First-principles data

Task: estimate the DFT (PBEsol) result for SrPtZn (P-6m2, No. 187).
Answer: unit-cell volume 68.64 Å³, number of formula units Z 1 and volume per atom 22.88 Å³

Task: estimate the DFT (PBE) result for Ag (Fm-3m).
Answer: unit-cell volume (4 atoms) 71.30 Å³

Q: What does HSE06+D3(BJ) give for SnMo3S5Te3 (P3m1, No. 156)?
A: The unit-cell volume is 243.4 Å³ and the number of formula units Z is 1.

Task: estimate the r2SCAN meta-GGA result for monoclinic Dy2O3.
Answer: unit-cell volume 410.4 Å³ and number of atoms in the cell 30

Task: estimate the r2SCAN meta-GGA result for HfNBr (P4/nmm).
Answer: unit-cell volume 119.2 Å³ and number of atoms in the cell 6

Task: estimate the r2SCAN meta-GGA result for Ta2CrFe (Fm-3m, No. 225).
Answer: unit-cell volume 227.7 Å³ and number of formula units Z 4

Task: estimate the r2SCAN+rVV10 result for Cd4Te2SeS (I-4, No. 82).
Answer: unit-cell volume 486.1 Å³, number of formula units Z 2 and volume per atom 30.38 Å³

Q: What does r2SCAN meta-GGA give for Rb2C2O4 (P21/c)?
A: The unit-cell volume is 535.4 Å³, the number of atoms in the cell is 32 and the volume per atom is 16.73 Å³.

Q: What does r2SCAN meta-GGA give for HfZr2C2 (Fddd, No. 70)?
A: The unit-cell volume (Z = 16) is 1237 Å³.

Q: What does r2SCAN+rVV10 give for K2Se3 (Aea2, No. 41)?
A: The unit-cell volume is 597.2 Å³ and the number of atoms in the cell is 20.

Q: What does SevenNet-l3i5 (machine-learned potential) give for Li2SrTaNbO7 (I4mm)?
A: The unit-cell volume (24 atoms) is 296.2 Å³.

Task: estimate the r2SCAN meta-GGA result for FeCoSi (F-43m, No. 216).
Answer: unit-cell volume 153.1 Å³, number of formula units Z 4 and volume per atom 12.76 Å³

Q: What does MACE-MPA-0 (machine-learned potential) give for Mg3CuO4 (Cm)?
A: The unit-cell volume is 361.0 Å³ and the number of atoms in the cell is 32.

Q: What does r2SCANh give for Ba4Ta6O19 (I23)?
A: The unit-cell volume is 885.7 Å³ and the number of atoms in the cell is 58.

Q: What does DFT (PBE) give for Ca5Ge3H (I4/mcm, No. 140)?
A: The unit-cell volume (36 atoms) is 874.3 Å³.

Q: What does r2SCAN+rVV10 give for SnGe5As2 (R3m, No. 160)?
A: The unit-cell volume (hexagonal axes, 24 atoms) is 570.0 Å³.